First-principles data

r2SCAN+rVV10 run on amorphous La37Sc24Ti23Zr16 oxide (remark: a learned potential made the glass) finished: dens. = 5.19 g/cm3
r2SCAN+rVV10 run on amorphous Hf57Al43 oxynitride with 23% N (remark: a learned potential made the glass) finished: mass density ρ_m = 7.313 g/cm3, E-modulus = 157.078 GPa, mean cationic coordination number ⟨CN⟩ = 5.342, average bond length d_avg = 2.016 Å, per-atom formation energy = -3.010 eV/atom
DFT-r2SCAN run on Ti2VMo2 in R-3m finished: mass per unit volume = 7.309 g/cm3, mean nearest-neighbour (NN) spacing = 2.650 Å, lattice parameter a = 4.420 Å, unit-cell parameter c = 13.64 Å, mean distance d_avg of the 14 nearest atoms from the V site = 2.892 Å
DFT-r2SCAN run on AuPdLa in Cmcm, no. 63 finished: mass per unit volume = 10.63 g/cm3, energy above the lowest-energy combination of other phases = 40 meV atom⁻¹, energy of cohesion = 4.67 eV/atom, density of states at the Fermi level = 0.43 per eV per atom
r2SCAN+rVV10 run on Co2VSe3 in P21/m finished: mass per unit volume = 5.80 g/cm3, energy above the lowest-energy combination of other phases = 80 meV atom⁻¹, energy of cohesion = 4.33 eV/atom, density of states at the Fermi level = 0.12 per eV per atom
DFT-HSE06 run on GaCo2LiSe4 in I-42m, no. 121 finished: mass per unit volume = 4.627 g/cm3, mean nearest-neighbour (NN) spacing = 2.439 Å, lattice parameter a = 5.736 Å, unit-cell parameter c = 11.13 Å, mean distance d_avg of the 4 nearest atoms from the Se site = 2.460 Å
r2SCAN+rVV10 run on Sn7Ga31TcSb16AsTe8 in Cm, no. 8 finished: mass per unit volume = 5.52 g/cm3, energy of cohesion = 3.16 eV/atom
optB86b-vdW run on PbCaTe2 in R-3m, no. 166 finished: mass per unit volume = 6.25 g/cm3, energy above the lowest-energy combination of other phases = 25 meV atom⁻¹
r2SCAN+U run on orthorhombic MoCaO3 finished: mass per unit volume = 5.10 g/cm3, energy above the lowest-energy combination of other phases = 6 meV atom⁻¹; vs measured: density = 5.171 g/cm³ (perovskite type, X-ray cell volume)
r2SCAN+rVV10 run on amorphous Si58Mg21P21 oxide (remark: a learned potential made the glass) finished: dens. = 2.47 g/cm3
r2SCAN+rVV10 run on SnLiAs in P63mc, no. 186 finished: mass per unit volume = 4.33 g/cm3, energy above the lowest-energy combination of other phases = 117 meV atom⁻¹, energy of cohesion = 3.03 eV/atom
r2SCAN+rVV10 run on Pt3Ba8P in R-3m, no. 166 finished: mass per unit volume = 5.18 g/cm3, energy above the lowest-energy combination of other phases = 45 meV atom⁻¹, density of states at the Fermi level = 0.53 per eV per atom
DFT-r2SCAN run on Ba2Fe2N3 in Cmce finished: mass per unit volume = 5.57 g/cm3
DFT-r2SCAN run on Na4Zn3V3O12Cl in R3c finished: mass per unit volume = 3.17 g/cm3, energy above the lowest-energy combination of other phases = 78 meV atom⁻¹, energy of cohesion = 4.69 eV/atom
DFT-r2SCAN run on Cu2Zn3 in Fdd2 finished: mass per unit volume = 8.40 g/cm3
r2SCAN+rVV10 run on SnAs in R3m finished: mass per unit volume = 5.56 g/cm3, energy of cohesion = 3.33 eV/atom, density of states at the Fermi level = 0.044 per eV per atom